Task: estimate the DFT (r2SCAN) result for tetragonal BiInNi2Hf2 in No. 122.
Answer: hole–LO-phonon Fröhlich coupling αh 0.205, hole polaron binding energy 5.9 meV, polaron-renormalized hole effective mass 0.81 m₀ and mean LO phonon frequency ωLO 29 meV

Task: estimate the r²SCAN+rVV10 and r²SCAN result for monoclinic Ba6SeS5 in No. 12.
Answer: hole–LO-phonon Fröhlich coupling αh 3.03, hole polaron binding energy 95 meV, polaron-renormalized hole effective mass 1.8 m₀ and mean LO phonon frequency ωLO 30 meV

Q: What does r²SCAN+rVV10 and r²SCAN give for monoclinic ordered Ba0.5Sr0.25Ca0.25S in No. 10?
A: The hole–LO-phonon Fröhlich coupling αh is 2.50, the hole polaron binding energy is 90 meV, the polaron-renormalized hole effective mass is 1.3 m₀ and the mean LO phonon frequency ωLO is 35 meV.

Q: What does r²SCAN+rVV10 and r²SCAN give for orthorhombic In2CaTe4 in No. 66?
A: The hole–LO-phonon Fröhlich coupling αh is 0.930, the hole polaron binding energy is 18 meV, the polaron-renormalized hole effective mass is 0.53 m₀ and the mean LO phonon frequency ωLO is 19 meV.